Computed values

compound  space group  system  theory  result
Li4NpO5(001) slab  I4/m  top layer Li4NpO5, then Li4NpO5  r2SCAN meta-GGA  sphere-integrated magnetic moment of the topmost neptunium atoms 0.93 μB
Sr2Cu(PO4)2(20-1) slab  C2/m  top layer Sr, then O  r2SCAN meta-GGA  sphere-integrated magnetic moment of the topmost copper atoms 0.69 μB